First-principles data

[r2SCAN meta-GGA] Cu2La2O2SSe (space group P4mm, #99): electrons per atom (filled shells, La 5d) = 1.3, band centre from the valence band top (filled shells, La 5d) = -3.95 eV, electrons per atom (filled shells, La 4f) = 0.2, band centre from the valence band top (filled shells, La 4f) = -2.98 eV, electrons per atom (filled shells, Cu 3d) = 9.8, band centre from the valence band top (filled shells, Cu 3d) = -2.09 eV
[MACE-MPA-0 (machine-learned potential)] BGa3N2P2 (space group P3m1, #156): volume = 13.9 Å³/atom
[HSE06 hybrid DFT] Cd2ZrF8 (space group I-42m): theoretical band gap = 6.86 eV
[r²SCAN+rVV10] Au7Rh (111) surface (space group Fm-3m, #225): surface energy = 1.33 J/m2
[r²SCAN+rVV10] Cl6NaReTl (space group P-31c, #163): energy above hull = 64 meV/atom, cohesive energy = 3.42 eV/atom, density = 4.05 g/cm³, formation energy with spin-orbit coupling = -1.238 eV/atom
[DFT (PBEsol)] As2SSe3Sr (space group P1, #1), P1-ordered, unlike-pair fraction 59%: volume = 27.5 Å³/atom
[r2SCAN meta-GGA] Ag8Mg2Zn (space group Imm2, #44): width of hyperbolic range = 0.00 eV, mean interband ε2 from 800 to 2500 nm = 30
[r2SCAN meta-GGA] NASICON-type silver titanium phosphate: bulk modulus = 139 GPa
[r²SCAN+rVV10] amorphous Si64B18H13C5 at 2.414 g/cm³ (remark: a learned potential made the glass; this method failed its lab check; its conductivities tend to be low): Allen-Feldman thermal conductivity (100 K) = 0.416 W/(m K), Allen-Feldman thermal conductivity (150 K) = 0.554 W/(m K), Allen-Feldman thermal conductivity (200 K) = 0.636 W/(m K), Allen-Feldman thermal conductivity (250 K) = 0.686 W/(m K), Allen-Feldman thermal conductivity (400 K) = 0.753 W/(m K), Allen-Feldman thermal conductivity (500 K) = 0.771 W/(m K)
[HSE06+BSE] Ag3F7Sn (space group Cm, #8): binding energy of the lowest direct exciton = 1.030 eV
[r2SCAN meta-GGA] ordered Cu3Ta0.5Nb0.5Se4 (space group F-43m, #216): energy above hull = 0.0 meV/atom, cohesive energy = 4.23 eV/atom, density = 5.88 g/cm³, formation energy with spin-orbit coupling = -0.603 eV/atom
[r²SCAN+U] LaO6Ti2Y (space group Pmc21, #26): largest atomic moment = 0.66 μB, magnetisation = 0.00 T, lead of parallel spins over the best other order = -3 meV per magnetic atom
[HSE06 hybrid DFT] CaO10Si4V (space group P4/ncc, #130): sizes of the largest moments within atomic spheres (V) = 2.10 μB
[r2SCAN meta-GGA] CaIrTi (space group P4/nmm, #129): unscreened plasma energy of free electrons = 3.01 eV, least unscreened plasma energy over polarisations = 1.96 eV, lowest plasmon = 11.79 eV, plasmonic quality −ε1/ε2 at 633 nm = 0.07, sunlight absorbed by an opaque piece = 52 %, daylight through a 10 nm film = 43 %
[r2SCAN meta-GGA] Sr2RuN2 (space group C2/m): net magnetic moment = 0.00 μB/atom
[HSE06 + spin-orbit coupling] ordered CuAlTe0.5Se1.5 (space group C2, #5), holes: Seebeck coefficient at 900 K (doping 1e+18 per cm³) = 711 μV/K, Seebeck coefficient at 900 K (doping 1e+19 per cm³) = 514 μV/K, Seebeck coefficient at 900 K (doping 1e+20 per cm³) = 322 μV/K, Seebeck coefficient at 900 K (doping 1e+21 per cm³) = 159 μV/K